In2(C2O4)3·6H2O (#14) by r²SCAN+rVV10 → hole DOS mass mdh 14 m₀, effective valence band density of states (300 K) 1.3e+21 cm^-3, energy offset between the first and second valence bands 0.00 eV
GaSb3Se6 (#36) by r²SCAN+rVV10 → hole DOS mass mdh 1.7 m₀, effective valence band density of states (300 K) 5.6e+19 cm^-3, energy offset between the first and second valence bands 0.06 eV